Formula; Space group; Theory; Result
Ge1 Ir1 Mn3; P2_13, #198; r²SCAN; "E_hull 0.0 meV/atom; cohesive energy 4.47 eV per atom; electronic density of states at the Fermi level N(EF) 0.47 per eV per atom; Sommerfeld parameter γ from the bare DOS at EF 5.55 mJ/(mol K²); calculated density 9.76 g/cm^3; formation enthalpy with spin-orbit coupling -0.329 eV per atom"
NiCuAu; C2/m; r²SCAN; "E_hull 89 meV/atom; cohesive energy 3.94 eV per atom; electronic density of states at the Fermi level N(EF) 0.47 per eV per atom; Sommerfeld parameter γ from the bare DOS at EF 3.33 mJ/(mol K²); calculated density 13.4 g/cm^3; formation enthalpy with spin-orbit coupling 0.036 eV per atom"
Pd8 Ti1 Zn2; C2/m, #12; r²SCAN; "E_hull 52 meV/atom; cohesive energy 4.14 eV per atom; electronic density of states at the Fermi level N(EF) 0.56 per eV per atom; Sommerfeld parameter γ from the bare DOS at EF 14.5 mJ/(mol K²); calculated density 10.64 g/cm^3"
Ca1 La3 Rh2; C2/m, #12; r²SCAN; "E_hull 37 meV/atom; cohesive energy 4.67 eV per atom; electronic density of states at the Fermi level N(EF) 0.78 per eV per atom; Sommerfeld parameter γ from the bare DOS at EF 10.98 mJ/(mol K²); calculated density 5.75 g/cm^3"
Ca1 Rh4 Y1; F-43m, #216; r²SCAN; "E_hull 0.0 meV/atom; cohesive energy 5.29 eV per atom; electronic density of states at the Fermi level N(EF) 0.66 per eV per atom; Sommerfeld parameter γ from the bare DOS at EF 9.36 mJ/(mol K²); calculated density 8.52 g/cm^3"
Ge1 Ir1 K1; P4/nmm, #129; r²SCAN; "E_hull 0.0 meV/atom; cohesive energy 4.33 eV per atom; electronic density of states at the Fermi level N(EF) 0.14 per eV per atom; Sommerfeld parameter γ from the bare DOS at EF 0.99 mJ/(mol K²); calculated density 6.99 g/cm^3; formation enthalpy with spin-orbit coupling -0.352 eV per atom"
Al3 Au2 La1; C2/m, #12; r²SCAN; "E_hull 33 meV/atom; cohesive energy 4.32 eV per atom; electronic density of states at the Fermi level N(EF) 0.32 per eV per atom; Sommerfeld parameter γ from the bare DOS at EF 4.50 mJ/(mol K²); calculated density 8.48 g/cm^3; formation enthalpy with spin-orbit coupling -0.755 eV per atom"
Al1 Au4 Ca1 Mg2; R-3m, #166; r²SCAN; "E_hull 79 meV/atom; cohesive energy 3.45 eV per atom; electronic density of states at the Fermi level N(EF) 0.34 per eV per atom; Sommerfeld parameter γ from the bare DOS at EF 6.32 mJ/(mol K²); calculated density 9.77 g/cm^3; formation enthalpy with spin-orbit coupling -0.611 eV per atom"
In2 Pt3 Sb1; Cmcm, #63; r²SCAN; "E_hull 0.0 meV/atom; cohesive energy 4.67 eV per atom; electronic density of states at the Fermi level N(EF) 0.37 per eV per atom; Sommerfeld parameter γ from the bare DOS at EF 5.28 mJ/(mol K²); calculated density 12.74 g/cm^3; formation enthalpy with spin-orbit coupling -0.570 eV per atom"
C2 Cu1 Sn1 Zr4; P-6m2, #187; r²SCAN; "E_hull 107 meV/atom; cohesive energy 6.31 eV per atom; electronic density of states at the Fermi level N(EF) 0.77 per eV per atom; Sommerfeld parameter γ from the bare DOS at EF 14.56 mJ/(mol K²); calculated density 6.97 g/cm^3; formation enthalpy with spin-orbit coupling -0.665 eV per atom"
antiperovskite Nd3InN; Pm-3m; r²SCAN; "E_hull 0.0 meV/atom; electronic density of states at the Fermi level N(EF) 0.36 per eV per atom; Sommerfeld parameter γ from the bare DOS at EF 4.20 mJ/(mol K²); calculated density 7.34 g/cm^3"
Co1 Pt1 Rh1 Ti1; Pmmm, #47; r²SCAN; "E_hull 0.0 meV/atom; cohesive energy 5.81 eV per atom; electronic density of states at the Fermi level N(EF) 0.42 per eV per atom; Sommerfeld parameter γ from the bare DOS at EF 3.92 mJ/(mol K²); calculated density 12.21 g/cm^3; formation enthalpy with spin-orbit coupling -0.677 eV per atom"
YGe2; Cmcm; r²SCAN; "E_hull 33 meV/atom; cohesive energy 4.61 eV per atom; electronic density of states at the Fermi level N(EF) 0.43 per eV per atom; Sommerfeld parameter γ from the bare DOS at EF 3.00 mJ/(mol K²); calculated density 6.03 g/cm^3"
In9 Pt13; C2/m, #12; r²SCAN; "E_hull 59 meV/atom; cohesive energy 4.87 eV per atom; electronic density of states at the Fermi level N(EF) 0.32 per eV per atom; Sommerfeld parameter γ from the bare DOS at EF 16.7 mJ/(mol K²); calculated density 15.23 g/cm^3; formation enthalpy with spin-orbit coupling -0.485 eV per atom"
Co8 Nb1 Sc3; R3m, #160; r²SCAN; "E_hull 30 meV/atom; cohesive energy 4.89 eV per atom; electronic density of states at the Fermi level N(EF) 0.93 per eV per atom; Sommerfeld parameter γ from the bare DOS at EF 26.4 mJ/(mol K²); calculated density 7.22 g/cm^3"
Cu3 O7 Sr2 Y1; Pmmm, #47; r²SCAN; "E_hull 19 meV/atom; cohesive energy 5.10 eV per atom; electronic density of states at the Fermi level N(EF) 0.18 per eV per atom; Sommerfeld parameter γ from the bare DOS at EF 5.6 mJ/(mol K²); calculated density 5.83 g/cm^3"
Au1 In1 Y2; Fm-3m, #225; r²SCAN; "E_hull 70 meV/atom; cohesive energy 4.24 eV per atom; electronic density of states at the Fermi level N(EF) 0.51 per eV per atom; Sommerfeld parameter γ from the bare DOS at EF 4.76 mJ/(mol K²); calculated density 8.13 g/cm^3; formation enthalpy with spin-orbit coupling -0.736 eV per atom"
Ba3InNb2O9; P-3m1; r²SCAN; "E_hull 50 meV/atom; cohesive energy 6.08 eV per atom; electronic density of states at the Fermi level N(EF) 0.19 per eV per atom; Sommerfeld parameter γ from the bare DOS at EF 6.8 mJ/(mol K²); calculated density 6.69 g/cm^3"
Fe4RhPd; F-43m; r²SCAN; "E_hull 146 meV/atom; cohesive energy 4.71 eV per atom; electronic density of states at the Fermi level N(EF) 0.48 per eV per atom; Sommerfeld parameter γ from the bare DOS at EF 6.78 mJ/(mol K²); calculated density 9.31 g/cm^3"
Co1 Ga2 Ni1; P4/mmm, #123; r²SCAN; "E_hull 26 meV/atom; cohesive energy 4.05 eV per atom; electronic density of states at the Fermi level N(EF) 0.27 per eV per atom; Sommerfeld parameter γ from the bare DOS at EF 2.56 mJ/(mol K²); calculated density 8.98 g/cm^3"
AlSnPo; R-3m; r²SCAN+rVV10; "E_hull 23 meV/atom; cohesive energy 3.35 eV per atom; electronic density of states at the Fermi level N(EF) 0.007 per eV per atom; Sommerfeld parameter γ from the bare DOS at EF 0.051 mJ/(mol K²); calculated density 5.75 g/cm^3; formation enthalpy with spin-orbit coupling -0.066 eV per atom"
S2 Se4 Ta2 Ti1; P3m1, #156; r²SCAN+rVV10; "E_hull 95 meV/atom; cohesive energy 5.34 eV per atom; electronic density of states at the Fermi level N(EF) 0.40 per eV per atom; Sommerfeld parameter γ from the bare DOS at EF 8.46 mJ/(mol K²); calculated density 6.62 g/cm^3; formation enthalpy with spin-orbit coupling -1.060 eV per atom"
In1 Nd1 Zn1; P6_3/mmc, #194; r²SCAN; "E_hull 0.0 meV/atom; electronic density of states at the Fermi level N(EF) 0.47 per eV per atom; Sommerfeld parameter γ from the bare DOS at EF 3.33 mJ/(mol K²); calculated density 7.34 g/cm^3"
As5 Cu4 U2; I4/mmm, #139; r²SCAN; "E_hull 3 meV/atom; cohesive energy 4.23 eV per atom; electronic density of states at the Fermi level N(EF) 0.48 per eV per atom; Sommerfeld parameter γ from the bare DOS at EF 12.4 mJ/(mol K²); calculated density 9.32 g/cm^3; formation enthalpy with spin-orbit coupling -0.509 eV per atom"